Formula; Symmetry; Method; Result
MgCdZnO3; P61; r²SCAN; "cell volume (Z = 6) 456.8 Å³; volume per atom 12.69 Å³"
TlAgHfSe3; P21/m; r2SCAN+rVV10; cell volume (Z = 2) 299.8 Å³
Co8OsO4(SO4)7; P1; r2SCAN+U; "cell volume 543.8 Å³; number of atoms in the cell 48"
Au2CoSn; P4/mmm; LDA; "cell volume 66.60 Å³; number of formula units Z 1"
TlGaCl4; Pnma; r2SCAN+rVV10; "cell volume 681.8 Å³; number of atoms in the cell 24"
CsTe3I; P4/nmm; r²SCAN; "cell volume (10 atoms) 471.5 Å³; volume per atom 47.15 Å³"
CrFe3Al2; Cmmm; r²SCAN; "cell volume 290.4 Å³; number of formula units Z 4"
CuFeP2O7; C2; PBEsol; "cell volume (22 atoms) 237.7 Å³; volume per atom 10.81 Å³"